{"formula": "orthorhombic TlNiPaS₃", "sg": "Cmcm", "xc": "r²SCAN", "unit cell volume (Z = 4) [Å³]": 554.4}
{"formula": "hexagonal TaWInC", "sg": "P-6m2", "xc": "PBEsol", "cell volume [Å³]": 119.0, "number of atoms in the cell": 8}
{"formula": "cubic TiMnRhGe", "sg": "F-43m", "xc": "vdW-DF3-opt2", "conventional cell volume [Å³]": 208.6, "number of atoms in the cell": 16}
{"formula": "tetragonal HfTaN₂", "sg": "P4/mmm", "xc": "r²SCAN", "unit-cell volume (4 atoms) [Å³]": 44.32}
{"formula": "monoclinic MgZnSi₂O₆", "sg": "Cm", "xc": "PBEsol", "unit cell volume [Å³]": 190.7, "number of formula units Z": 2, "volume per atom [Å³]": 9.536}
{"formula": "CaF2-type PtAl₂", "xc": "r²SCAN", "volume of the conventional unit cell [Å³]": 205.6, "number of formula units Z": 4, "volume per atom [Å³]": 17.13}
{"formula": "MnFe4B2Si", "sg": "I4/mcm", "xc": "PBEsol", "unit cell volume (32 atoms) [Å³]": 305.4}
{"formula": "hexagonal ordered LaNiGe₀.₅Si₀.₅", "sg": "P-6m2", "xc": "r²SCAN", "cell volume [Å³]": 125.6, "number of atoms in the cell": 6, "volume per atom [Å³]": 20.93}
{"formula": "orthorhombic FrKMnF₅", "sg": "Pmmm", "xc": "r²SCAN+rVV10", "conventional cell volume (Z = 1) [Å³]": 153.1}
{"formula": "tetragonal Cu₂AlBSe₄", "sg": "I-4", "xc": "HSE06", "unit cell volume [Å³]": 310.5, "number of atoms in the cell": 16, "volume per atom [Å³]": 19.40}
{"formula": "monoclinic PtRhO₄", "sg": "P2/m", "xc": "r²SCAN", "cell volume (Z = 1) [Å³]": 63.42}
{"formula": "monoclinic LaNbSe₄", "sg": "C2/c", "xc": "r²SCAN", "unit-cell volume (24 atoms) [Å³]": 645.8, "volume per atom [Å³]": 26.91}
{"formula": "cubic Sr₂PdAg", "sg": "Fm-3m", "xc": "MACE-MPA-0 (machine-learned potential)", "cell volume [Å³]": 451.6, "number of formula units Z": 4}
{"formula": "cubic NbWCo₄", "sg": "F-43m", "xc": "r²SCAN", "remark": "doubtful", "volume of the unit cell (Z = 4) [Å³]": 303.6, "volume per atom [Å³]": 12.65}
{"formula": "hexagonal TiBiS₂", "sg": "P-6m2", "xc": "LDA", "unit cell volume [Å³]": 82.01, "number of formula units Z": 1}
{"formula": "MgHgTe2", "sg": "C2/m", "xc": "MACE-MPA-0 (machine-learned potential)", "conventional cell volume (8 atoms) [Å³]": 252.0, "volume per atom [Å³]": 31.50}
{"formula": "Ti7VC4", "sg": "R3m", "xc": "PBEsol", "cell volume (hexagonal axes) [Å³]": 457.9, "number of atoms in the cell": 36}
{"formula": "tetragonal WSe₂", "sg": "P4₂/mnm", "xc": "PBEsol", "cell volume V (6 atoms) [Å³]": 125.6}
{"formula": "orthorhombic ZrIrSi", "sg": "Pnma", "xc": "r²SCAN", "volume of the unit cell (12 atoms) [Å³]": 192.4}
{"formula": "tetragonal Tl₃BiTe", "sg": "P4/nmm", "xc": "r²SCAN", "cell volume [Å³]": 334.0, "number of formula units Z": 2, "volume per atom [Å³]": 33.40}
{"formula": "cubic LiAuBi", "sg": "F-43m", "xc": "r²SCAN", "unit cell volume [Å³]": 278.5, "number of atoms in the cell": 12}
{"formula": "tetragonal CaCl₂", "xc": "r²SCAN+rVV10", "cell volume (Z = 2) [Å³]": 168.0, "volume per atom [Å³]": 28.00}
{"formula": "orthorhombic HfRhNiCu", "sg": "Pmmm", "xc": "WC", "cell volume (Z = 1) [Å³]": 54.44, "volume per atom [Å³]": 13.61}
{"formula": "trigonal Ti₅MoCN₅", "sg": "P3m1", "xc": "r²SCAN+D3(BJ)-ATM", "volume of the unit cell (12 atoms) [Å³]": 115.3, "volume per atom [Å³]": 9.609}